{"compound": "baddeleyite-type hafnium oxide", "system": "nearest-neighbor In_Hf–In_Hf pair", "method": "HSE06", "metastable transition level ε(1−/0) measured from the VBM [eV]": 1.68, "metastable transition level ε(1−/0) measured down from the CBM [eV]": 4.00, "metastable transition level ε(2−/1−) measured from the VBM [eV]": 0.90, "metastable transition level ε(2−/1−) measured down from the CBM [eV]": 4.78}